CuPd₆Mn₂ (space group Fmmm)
functional: r²SCAN
mean Bader charge (Mn): 0.90 e
mean Bader charge (Pd): -0.32 e
mean Bader charge (Cu): 0.14 e

SnSi₇ (space group P2₁/m), Al atom occupying a Sn lattice site (Al_Sn), 25% Al-doped
functional: GFN1-xTB (tight binding)
density of states within about 0.4 eV of the Fermi level: 0.137 states/eV per atom

HfTa4C3N (space group Cm), +0.5% uniaxial strain along [100]
functional: r²SCAN
volume: 12.3 Å³/atom

Zn2Mn3O8 (space group P63mc), at 600 K
functional: r2SCAN+U
lattice thermal conductivity (a): 7.6 W/(m K)
lattice thermal conductivity (b): 7.6 W/(m K)
lattice thermal conductivity (c): 4.0 W/(m K)

ZrTiSi (space group I4/mmm), +2.4% biaxial strain in the (001) plane
functional: GGA-PBEsol
density of states within about 0.2 eV of the Fermi level: 1.037 states/eV per atom
energy relative to the unstrained cell: 16.83 meV/atom
mean in-plane stress, positive in tension: 6.175 GPa

PtLaPO (space group P4/nmm)
functional: r²SCAN
unscreened plasma energy of free electrons: 4.39 eV
least unscreened plasma energy over polarisations: 0.49 eV
lowest plasmon: 1.87 eV
width of clear window above plasmon: 0.36 eV
sunlight absorbed by an opaque piece: 55 %
daylight through a 10 nm film: 73 %

SnInPtCa (space group C2/m)
functional: r²SCAN
electrons per atom (filled shells, Sn 5s): 1.5
band centre from the Fermi level (filled shells, Sn 5s): -7.72 eV
electrons per atom (filled shells, Sn 5p): 3.0
band centre from the Fermi level (filled shells, Sn 5p): -3.29 eV

K₂PO₃F (space group Pnma)
functional: HSE
electronic permittivity: 2.13
refractive index: 1.46
birefringence: 0.023
reflectance below the gap: 0.035
electronic polarisability: 7.40 Å³ per formula unit